Formula; Symmetry; Case; Functional; Remark; Result; experiment
tetragonal CsAuCl3 perovskite; I4/mmm; -; SCAN; -; "lattice parameter a 7.456 angstrom; unit cell dimension c 10.899 angstrom"; a = 7.495, c = 10.88 Å (tetragonal distorted perovskite, powder X-ray diffraction)
Y2Ag2In3; C2/m; -; r²SCAN; -; "partial DOS of Y 4d states at E_F per eV and Y atom 0.73; partial DOS of Ag 4d states at E_F per eV and Ag atom 0.051; partial DOS of In 5s states at E_F per eV and In atom 0.029; partial DOS of In 5p states at E_F per eV and In atom 0.29"; -
ordered HfS1.6Se0.4; C2/m; nanosheet, number of layers: 1; rVV10; -; formation energy -1.52 eV per atom; -
copper(100)/potassium zinc fluoride (100) Schottky contact; -; -; r²SCAN+rVV10 with HSE06 band edges; this method failed a lab check: a barrier's change between two metals on one substrate; "φ_Bn 2.31 eV; φ_Bp 4.06 eV"; -
BaMoN3; C2/m; -; r²SCAN; -; "ion-clamped dielectric constant 10.1; ionic part of the relative permittivity 24.3; real part of the refractive index 3.18; double refraction 1.322; sub-bandgap reflectance 0.272; optical polarizability 15.1 Å³ per formula unit"; -
Na2Y(CO3)2(OH); C2/c; -; r²SCAN+rVV10 shifted to the HSE06 gap; -; "refractive index at 589 nm at 28° to the c axis 1.58; refractive index at 589 nm for light polarized along b 1.62; RI at 589 nm (vibration direction 34° from a) 1.65"; -
Cs3LaAc2O6; C2/m; -; r²SCAN; -; "La-site V_zz 18.3 ×10²¹ V/m²; lanthanum electric field gradient (EFG) asymmetry parameter 0.01; absolute value of eQV_zz/h at the lanthanum nucleus 90.9 MHz; highest pure quadrupole resonance frequency of lanthanum 19.5 MHz; Ac-site V_zz 49.4 ×10²¹ V/m²; actinium electric field gradient (EFG) asymmetry parameter 0.00"; -
Zr4CrMn3; P4/mmm; -; r²SCAN; -; total magnetic moment per atom 1.12 μB/atom; -